HSE predicts that the boron interstitial in non-crystalline O<sub>60</sub>Y<sub>40</sub> (mean of the individual site values) (remark: this method missed its lab check; a learned potential made the glass; only 3 of 6 sites gave a value) has a vertical CTL (+2 → +3) vs. VBM of 2.36 eV and a vertical CTL (+2 → +3) depth from the CBM of 2.82 eV. HSE gives an arsenic dopant on an aluminum site in non-crystalline Al<sub>20</sub>La<sub>20</sub>O<sub>60</sub> (mean of the individual site values) (remark: this method missed its lab check; a learned potential made the glass; only 1 of 6 sites gave a value) a vertical CTL (+2 → +1) vs. VBM of 5.03 eV, a vertical CTL (+2 → +1) depth from the CBM of 0.17 eV, a vertical CTL (0 → -1) vs. VBM of 5.87 eV and a vertical CTL (0 → -1) depth from the CBM of -0.54 eV. HSE gives Se on O's site in amorphous SiO2 (mean over sites) (remark: this method missed its lab check; a learned potential made the glass; HSE06 spreads holes too much in silica) a vertical CTL (-1 → 0) vs. VBM of 5.03 eV and a vertical CTL (-1 → 0) depth from the CBM of 2.46 eV. HSE gives a chromium dopant on an aluminum site in non-crystalline Al<sub>25</sub>O<sub>62.5</sub>Si<sub>12.5</sub> (mean of the individual site values) (remark: this method missed its lab check; a learned potential made the glass; HSE06 spreads holes too much in silica) a vertical CTL (-1 → 0) vs. VBM of 1.84 eV and a vertical CTL (-1 → 0) depth from the CBM of 3.90 eV. HSE gives the chlorine interstitial in non-crystalline La<sub>18.18</sub>O<sub>63.64</sub>Si<sub>18.18</sub> (mean of the individual site values) (remark: this method missed its lab check; a learned potential made the glass) a vertical CTL (+1 → 0) vs. VBM of 5.36 eV, a vertical CTL (+1 → 0) depth from the CBM of 0.49 eV, a vertical CTL (0 → -1) vs. VBM of 3.04 eV and a vertical CTL (0 → -1) depth from the CBM of 2.81 eV. HSE gives Cu on Sn's site in amorphous SnO2 (mean over sites) (remark: this method missed its lab check; a learned potential made the glass) a vertical CTL (-2 → -1) vs. VBM of 0.62 eV and a vertical CTL (-2 → -1) depth from the CBM of 1.71 eV. HSE predicts that the copper interstitial in non-crystalline N<sub>18.18</sub>O<sub>45.45</sub>Si<sub>36.36</sub> (mean of the individual site values) (remark: this method missed its lab check in oxides; a learned potential made the glass; HSE06 spreads holes too much in silica) has a vertical CTL (-1 → 0) vs. VBM of 0.94 eV and a vertical CTL (-1 → 0) depth from the CBM of 4.33 eV. HSE gives a hydrogen dopant on an oxygen site in non-crystalline Ge<sub>33.33</sub>O<sub>66.67</sub> (mean of the individual site values) (remark: this method missed its lab check; a learned potential made the glass; only 1 of 6 sites gave a value) a vertical CTL (+1 → 0) vs. VBM of 4.53 eV and a vertical CTL (+1 → 0) depth from the CBM of 0.78 eV. HSE gives a sulfur dopant on an oxygen site in non-crystalline Ga<sub>40</sub>O<sub>60</sub> (mean of the individual site values) (remark: this method missed its lab check; a learned potential made the glass; only 2 of 6 sites gave a value) a vertical CTL (+1 → +2) vs. VBM of 0.10 eV and a vertical CTL (+1 → +2) depth from the CBM of 3.67 eV. HSE predicts that the titanium interstitial in non-crystalline O<sub>75</sub>W<sub>25</sub> (mean of the individual site values) (remark: this method missed its lab check; a learned potential made the glass; only 1 of 6 sites gave a value) has a vertical CTL (+4 → +3) vs. VBM of 3.52 eV, a vertical CTL (+4 → +3) depth from the CBM of 0.33 eV, a vertical CTL (+2 → +3) vs. VBM of 1.74 eV and a vertical CTL (+2 → +3) depth from the CBM of 2.12 eV. HSE gives interstitial Ag in amorphous HfAl2O5 (mean over sites) (remark: this method missed its lab check; a learned potential made the glass) a vertical CTL (+3 → +2) vs. VBM of 1.89 eV, a vertical CTL (+3 → +2) depth from the CBM of 3.89 eV, a vertical CTL (+2 → +1) vs. VBM of 2.47 eV, a vertical CTL (+2 → +1) depth from the CBM of 3.26 eV, a vertical CTL (0 → +1) vs. VBM of 3.20 eV and a vertical CTL (0 → +1) depth from the CBM of 2.54 eV. HSE predicts that Sr replacing In (Sr$_{In}$) in a-InGaZnO (atomic ratio In:Ga:Zn:O = 14.3:14.3:14.3:57.1) (site-averaged) (remark: this method missed its lab check; a learned potential made the glass; only 1 of 6 sites gave a value) has a vertical CTL (-1 → 0) vs. VBM of 0.18 eV and a vertical CTL (-1 → 0) depth from the CBM of 2.59 eV. HSE gives electrons trapped by the film itself in amorphous TeO2 (mean over sites) (remark: this method missed its lab check; a learned potential made the glass) a vertical CTL (-1 → 0) vs. VBM of 0.97 eV, a vertical CTL (-1 → 0) depth from the CBM of 2.96 eV, a vertical CTL (-1 → -2) vs. VBM of 3.51 eV, a vertical CTL (-1 → -2) depth from the CBM of 0.41 eV, a vertical CTL (-2 → -1) vs. VBM of 0.93 eV and a vertical CTL (-2 → -1) depth from the CBM of 3.00 eV. HSE gives a chlorine dopant on an oxygen site in non-crystalline Al<sub>18.18</sub>O<sub>63.64</sub>Zr<sub>18.18</sub> (mean of the individual site values) (remark: this method missed its lab check; a learned potential made the glass; only 1 of 6 sites gave a value) a vertical CTL (+1 → 0) vs. VBM of 5.55 eV, a vertical CTL (+1 → 0) depth from the CBM of -0.01 eV, a vertical CTL (0 → +1) vs. VBM of 2.86 eV, a vertical CTL (0 → +1) depth from the CBM of 2.68 eV, a vertical CTL (-1 → 0) vs. VBM of 3.79 eV and a vertical CTL (-1 → 0) depth from the CBM of 1.75 eV. HSE gives an antimony dopant on a niobium site in non-crystalline Nb<sub>28.57</sub>O<sub>71.43</sub> (mean of the individual site values) (remark: this method missed its lab check; a learned potential made the glass; only 3 of 6 sites gave a value) a vertical CTL (+1 → 0) vs. VBM of 2.53 eV and a vertical CTL (+1 → 0) depth from the CBM of 1.83 eV. HSE gives a gold dopant on a silicon site in non-crystalline N<sub>40</sub>O<sub>20</sub>Si<sub>40</sub> (mean of the individual site values) (remark: this method missed its lab check in oxides; a learned potential made the glass) a vertical CTL (-1 → -2) vs. VBM of 3.92 eV, a vertical CTL (-1 → -2) depth from the CBM of 0.76 eV, a vertical CTL (-2 → -1) vs. VBM of 1.40 eV and a vertical CTL (-2 → -1) depth from the CBM of 3.28 eV. HSE gives an oxygen interstitial in non-crystalline O<sub>66.67</sub>Si<sub>16.67</sub>Zr<sub>16.67</sub> (mean of the individual site values) (remark: this method missed its lab check; a learned potential made the glass; only 2 of 6 sites gave a value) a vertical CTL (-2 → -1) vs. VBM of 0.49 eV and a vertical CTL (-2 → -1) depth from the CBM of 5.18 eV. HSE predicts that the copper interstitial in non-crystalline O<sub>66.67</sub>Ti<sub>33.33</sub> (mean of the individual site values) (remark: this method missed its lab check; a learned potential made the glass; often inside a band) has a vertical CTL (+2 → +3) vs. VBM of -0.16 eV and a vertical CTL (+2 → +3) depth from the CBM of 4.41 eV. HSE gives a carbon dopant on a nitrogen site in non-crystalline Si<sub>0.4286</sub>N<sub>0.5714</sub> (mean of the individual site values) (remark: this method missed its lab check in oxides; a learned potential made the glass; only 2 of 6 sites gave a value) a vertical CTL (+1 → +2) vs. VBM of -0.40 eV, a vertical CTL (+1 → +2) depth from the CBM of 4.69 eV, a vertical CTL (0 → +1) vs. VBM of 0.20 eV and a vertical CTL (0 → +1) depth from the CBM of 4.11 eV. HSE predicts that a magnesium dopant on an indium site in non-crystalline In<sub>40</sub>O<sub>60</sub> (mean of the individual site values) (remark: this method missed its lab check; a learned potential made the glass; often inside a band) has a vertical CTL (0 → -1) vs. VBM of 2.55 eV and a vertical CTL (0 → -1) depth from the CBM of -0.44 eV.